Simulation summary

When BaSbO2Br (#129) is calculated with r²SCAN+rVV10, the unit-cell volume is 212.9 Å³ and the number of formula units Z is 2.